DFT results

NaLaTi2O6 (C2/m) by r²SCAN => volume of the conventional unit cell (20 atoms) 318.5 Å³, volume per atom 15.92 Å³
Ga3Al4P6As (#160) by PET-MAD-S 1.6 (machine-learned potential) => volume of the conventional unit cell (hexagonal axes) 871.0 Å³, number of atoms in the cell 42
In2AlGaP3As (#8) by PET-OMat-S (machine-learned potential) => volume of the conventional unit cell 386.0 Å³, number of atoms in the cell 16, volume per atom 24.13 Å³
CoMo (#221) by SCAN (remark: not the ground state) => volume of the conventional unit cell 26.84 Å³, number of formula units Z 1
ZrTa2Nb2 (C2/m) by GGA-PBEsol => volume of the conventional unit cell (Z = 2) 183.5 Å³
LuPb2NbO6 (#123) by r²SCAN => volume of the conventional unit cell 143.5 Å³, number of atoms in the cell 10
GaAl2AsSb2 (#8) by HSE06 => volume of the conventional unit cell 323.1 Å³, number of atoms in the cell 12
YRhAu2 (#123) by GGA-PBEsol => volume of the conventional unit cell 70.33 Å³, number of formula units Z 1, volume per atom 17.58 Å³
Rb3PuBr7 (Cm) by r²SCAN+U => volume of the conventional unit cell (22 atoms) 895.0 Å³
Rb3BrI2 (#164) by GGA-PBEsol => volume of the conventional unit cell (Z = 1) 273.6 Å³
Ag2GeSe2S (#36) by r²SCAN+rVV10 => volume of the conventional unit cell (24 atoms) 573.1 Å³
GdP5 (P21/m) by r²SCAN => volume of the conventional unit cell 248.9 Å³, number of formula units Z 2
Al4AsP3 (#186) by PET-OMat-S (machine-learned potential) => volume of the conventional unit cell 343.9 Å³, number of formula units Z 2
ScInAlN3 (Imm2) by SevenNet-l3i5+D3(BJ) (machine-learned potential) => volume of the conventional unit cell (12 atoms) 129.7 Å³
Mg2TiGeO6 (R3) by r²SCAN => volume of the conventional unit cell (hexagonal axes, 30 atoms) 298.9 Å³, volume per atom 9.964 Å³
ScOCl (#59) by rVV10 => volume of the conventional unit cell 111.9 Å³, number of atoms in the cell 6
GaBNAs (P-6m2) by r²SCAN+rVV10 => volume of the conventional unit cell (Z = 1) 64.21 Å³
Sc3ZrN (#164) by r²SCAN => volume of the conventional unit cell 382.4 Å³, number of atoms in the cell 20
FeCoNi2 (#164) by SevenNet-0 (machine-learned potential) => volume of the conventional unit cell (4 atoms) 43.12 Å³
Pb2Cd2S3Se (#166) by r²SCAN => volume of the conventional unit cell (hexagonal axes) 573.6 Å³, number of formula units Z 3
InVO4 (Cmcm) by revPBE => volume of the conventional unit cell 348.7 Å³, number of formula units Z 4
InNiSe2 (#187) by SOGGA => volume of the conventional unit cell (4 atoms) 82.37 Å³
CsHS3 (#4) by r²SCAN+SOC => volume of the conventional unit cell (Z = 2) 281.5 Å³
Hf2TiSe4Te2 (#12) by r²SCAN+D3(BJ)-ATM+SOC => volume of the conventional unit cell 476.9 Å³, number of atoms in the cell 18, volume per atom 26.50 Å³